At the RPBE level, Tl₂Cu₂SnS₄ in Ibam, orthorhombic shows a unit cell volume (Z = 4) of 915.5 Å³ and a volume per atom of 25.43 Å³.